formula	symmetry	method	result
Pd₄Ca₂As₃	I-4m2	r2SCAN	volume of the conventional unit cell 355.1 Å³; number of formula units Z 2; volume per atom 19.73 Å³
Cu₂Ni₄La₃	C2/m	r2SCAN	volume of the conventional unit cell 352.3 Å³; number of formula units Z 2
PtTe	P4₂/mmc	SevenNet-0 (machine-learned potential)	volume of the conventional unit cell (Z = 2) 106.4 Å³
NbTiC₂	P4/mmm	MACE-MPA-0 (machine-learned potential)	volume of the conventional unit cell 43.20 Å³; number of atoms in the cell 4
Ni₄FeYSe₈	F-43m	PBE	volume of the conventional unit cell (56 atoms) 1162 Å³
AuRhLa₂C	P4/mmm	r2SCAN+D3(BJ)+SOC	volume of the conventional unit cell 109.2 Å³; number of formula units Z 1
Rh₄YMg	F-43m	TM	volume of the conventional unit cell (Z = 4) 401.0 Å³; volume per atom 16.71 Å³
PdAu12In6	R-3	PBEsol	volume of the conventional unit cell (hexagonal axes) 1067 Å³; number of formula units Z 3